Calculated properties

According to r2SCAN, the (100) surface of La2Mg4CoCu (Amm2) (ending in half a plane of LaCo over Mg) has a change in distance of the outermost Co atoms from the slab midplane on relaxation of -2.02 Å and a change in distance of the outermost La atoms from the slab midplane on relaxation of -0.32 Å.

According to r2SCAN, the (0001) surface of Ta6CN2 (P-31m) (ending in half a plane of N over 3 Ta) has a change in distance of the outermost N atoms from the slab midplane on relaxation of -0.32 Å.

According to r2SCAN, the (201) surface of Hf2Ta2C3 (C2/m) (ending in Hf over C) has a change in distance of the outermost Hf atoms from the slab midplane on relaxation of -0.10 Å.

At the r²SCAN+rVV10 level, a (100)-oriented MgAl2Te4 surface (I-4, no. 82) (outermost layer Te, subsurface half a layer of Te and MgAl2) shows a change in distance of the outermost Te atoms from the slab midplane on relaxation of 0.19 Å.

According to r2SCAN, the (210) surface of NbPdSi (Pnma) (ending in Si over Nb) has a change in distance of the outermost Si atoms from the slab midplane on relaxation of 0.00 Å.

According to r2SCAN, a (10-1)-oriented CsMoO2(NO3)3 surface (C2, no. 5) (outermost layer 2 O, subsurface O (out of ON), ON, N (out of ON) and O) has a change in distance of the outermost O atoms from the slab midplane on relaxation of -0.01 Å.

According to r²SCAN+rVV10, the (100) surface of Ba4In2Te2S5 (P4/mbm) (ending in Te over BaS2) has a change in distance of the outermost Te atoms from the slab midplane on relaxation of -0.02 Å.

At the r2SCAN level, a (100)-oriented Sr2VO4Cl surface (Pbcm, no. 57) (outermost layer Cl, subsurface Sr) shows a change in distance of the outermost Cl atoms from the slab midplane on relaxation of -0.21 Å.

According to r2SCAN, the (101) surface of MgSe2 (Pnnm) (ending in Se over Mg) has a change in distance of the outermost Se atoms from the slab midplane on relaxation of 0.09 Å.

At the r2SCAN level, the (110) surface of Ti5Si2P2 (Cmce) (ending in half a plane of Ti over Ti and Si) shows a change in distance of the outermost Ti atoms from the slab midplane on relaxation of -0.21 Å.

According to r2SCAN, a (101)-oriented dysprosium chromate zircon surface (outermost layer O, subsurface CrO and O) has a change in distance of the outermost O atoms from the slab midplane on relaxation of -0.06 Å.

According to r²SCAN+rVV10, the (010) surface of Hg4SeS3 (Pmn21) (ending in Hg2SeS over Hg2S2) has a change in distance of the outermost Hg atoms from the slab midplane on relaxation of -0.64 Å, a change in distance of the outermost S atoms from the slab midplane on relaxation of 0.20 Å and a change in distance of the outermost Se atoms from the slab midplane on relaxation of 0.32 Å.

At the r2SCAN level, a (010)-oriented MgB2C2 surface (Pnnm, no. 58) (outermost layer half a layer of Mg, subsurface BC) shows a change in distance of the outermost Mg atoms from the slab midplane on relaxation of -0.23 Å.

At the r2SCAN level, a (010)-oriented La2AgSi2 surface (C2/m, no. 12) (outermost layer La2AgSi2, subsurface La2AgSi2) shows a change in distance of the outermost Ag atoms from the slab midplane on relaxation of -0.04 Å.

At the r2SCAN level, a (112)-oriented CmSi2 surface (I4_1/amd, no. 141) (outermost layer Si, subsurface Cm) shows a change in distance of the outermost Si atoms from the slab midplane on relaxation of 0.11 Å.

According to r2SCAN, a (110)-oriented YPdGa2 surface (Cmcm, no. 63) (outermost layer Y, subsurface Pd) has a change in distance of the outermost Y atoms from the slab midplane on relaxation of -0.23 Å.